DFT-PBEsol predicts that AlCoNiPt (11-20) [R3m] (film 8.1 angstroms in thickness) has an average DOS within approximately ±0.2 eV of the Fermi level of 1.068 states/eV per atom, a degree of spin polarisation around EF of -61.96 % and a max. atomic spin moment ms of 1.574 Bohr magnetons.

r2SCAN with HSE06 band edges predicts that Cl incorporated on the S sublattice in CaS₄Y₂ [Pnma] (on the 4c site with fractional coordinates (0.03, 0.25, 0.88)) (remark: further charges may be stable) has a donor level (+/0) above Ev of 2.43 eV and a donor level (+/0) below Ec of 0.03 eV.

DFT-HSE06 predicts that FePaV2O6 [P1] has a largest sphere-integrated Fe moment magnitude of 3.42 Bohr magnetons and a largest sphere-integrated V moment magnitude of 2.06 Bohr magnetons.

DFT-r2SCAN gives Ag₃Ba₂NiSi₂ [P3m1] (6 GPa) a mean atomic volume of 21.9 Å³/atom.

DFT-r2SCAN predicts that CaRh₅Sc₄ [P4/mmm] has a free-carrier plasma energy without interband screening of 4.59 eV, a smallest eigenvalue of the unscreened plasma frequency tensor of 4.53 eV, an energy of the lowest-lying plasmon of 10.80 eV, a −ε1/ε2 at 633 nm of 0.67, a solar-weighted absorptance of an optically thick sample of 39 % and a visible light transmittance of a 10 nm film of 44 %.

DFT-r2SCAN gives Ge₆PdYb₂ [Cmce] a mean Bader charge on ytterbium atoms of 1.45 e, a mean Bader charge on palladium atoms of -0.81 e and a mean Bader charge on germanium atoms of -0.35 e.

PET-OMat-S (machine-learned potential) gives CuHfInNi [F-43m] ((001) in-plane biaxial strain of -3%) a frequency of the lowest Γ-point optical mode (negative values denote imaginary frequencies) of 129.3 cm⁻¹.

DFT-r2SCAN predicts that O₂₅Ta₉V [I-4] has a computed min. direct gap of 3.16 eV and a computed band-gap energy (incl. SOC) of 3.02 eV.

DFT-r2SCAN predicts that FeGa₂Pd₅ [Pbam] has a mean atomic volume of 14.4 Å³/atom.

DFT-r2SCAN predicts that HfSnTe₄ [P3m1] (superlattice with a 1 + 1 repeat) has an average DOS within approximately ±0.4 eV of the Fermi level of 0.256 states/eV per atom.

PBEsol+SOC gives ScNbMnFe [P42/mmc] (+4.5% biaxial strain in the (001) plane, other dimensions held) an average DOS within approximately ±0.2 eV of the Fermi level of 0.955 states/eV per atom, a max. atomic spin moment ms of 0.712 Bohr magnetons and a max. abs. orbital moment on a single atom of 0.023 Bohr magnetons.

r2SCAN+rVV10 shifted to the HSE06 gap gives BaBrI₂K [Cmcm] a direct optical absorption onset E_onset at 1 μm⁻¹ of 5.01 eV, a computed onset energy in excess of the band gap Eg of 0.54 eV, a direct optical absorption onset E_onset at 10 μm⁻¹ of 5.28 eV, an α_dir(589 nm) of 0.00 per μm and an ideal PCE at 0.5 μm absorber thickness (direct transitions only) of 0.0 %.

r2SCAN+rVV10 gives a Bi(01-12) [R-3m]/CaZnF₄(101) [I4₁/a] junction a shortest nearest-neighbor distance across the interface of 2.63 angstrom and an interfacial dipole energy of -0.96 eV.

optB88-vdW gives Zr2Cu2SiGeP2 [P-4m2] (1 + 1 superlattice) a computed electronic band gap of 0.00 eV.

BEEF-vdW predicts that 1T-tantalum diselenide [P-3m1] (remark: without LO-TO splitting) has a top zone-centre optical mode of 257 cm⁻¹.

r2SCAN+SOC gives Co₃Cr [Pm-3m] an average DOS within approximately ±0.2 eV of the Fermi level of 1.361 states/eV per atom.